Calculated properties

formula & symmetry & functional & result \\
\hline
Pb3Ba3Li & C2/m & r²SCAN+rVV10 & unit cell volume (Z = 4) 1042 Å³ \\
YRbTe2 & R-3m & r²SCAN+rVV10 & unit cell volume (hexagonal axes) 441.6 Å³; number of atoms in the cell 12 \\
NbTi3N4 & Pm-3m & r2SCAN & unit cell volume (8 atoms) 78.72 Å³; volume per atom 9.840 Å³ \\
KHgBC3N3Cl & P21/c & r2SCAN & unit cell volume (40 atoms) 788.0 Å³ \\
CaMn2Co5 & P4/nmm & r2SCAN & unit cell volume (16 atoms) 251.4 Å³; volume per atom 15.71 Å³ \\
Sb4As3 & R-3m & r²SCAN+rVV10 & unit cell volume (hexagonal axes) 1123 Å³; number of atoms in the cell 42 \\
PtRb2S2 & Immm & PBE & unit cell volume 272.5 Å³; number of atoms in the cell 10 \\
AlInCu2SeS3 & P1 & LDA & unit cell volume 157.3 Å³; number of atoms in the cell 8; volume per atom 19.67 Å³ \\